BaSr3Zn2 [P4mm, No. 99] | PET-OMat-S (machine-learned potential) | mean atomic volume: 39.2 Å3/atom
In3AlO6 [P-1], no spin | r²SCAN+U | mean atomic volume: 11.8 Å3/atom
HfTi5C3 [P31m] | DFT-PBEsol | mean atomic volume: 13.5 Å3/atom
IrGe4 [P3121, No. 152], -3% biaxial strain in the (0001) plane | DFT-HSE06 | mean atomic volume: 16.7 Å3/atom